Simulation summary

At the MACE-MPA-0 (machine-learned potential) level, CGaRh3 (Pm-3m) shows a cell volume of 64.79 Å³ and a number of formula units Z of 1.
According to DFT-r2SCAN, BHfNi (Pnma) has a cell volume (12 atoms) of 142.3 Å³.
At the rVV10 level, chromium ditelluride (CrTe2) (P63/mmc) (remark: not the ground state; doubtful) shows a cell volume of 152.5 Å³ and a number of formula units Z of 2.
At the PET-OMat-S (machine-learned potential) level, Ga3SnY4 (Pmm2) shows a cell volume (8 atoms) of 200.5 Å³.
According to r2SCAN+rVV10, O7RuV2 (Pa-3) has a cell volume (40 atoms) of 619.2 Å³.
According to DFT-r2SCAN, Na4Al4Ge12Si7 (I-43m) has a cell volume of 1164 Å³, a number of formula units Z of 2 and a volume per atom of 21.55 Å³.
At the DFT-HSE06 level, As5Ga3In3P (R3) shows a cell volume (hexagonal axes) of 905.1 Å³ and a number of formula units Z of 3.
According to DFT-HSE06, LaRh2Si2P (I4/mmm) has a cell volume of 227.9 Å³, a number of formula units Z of 2 and a volume per atom of 18.99 Å³.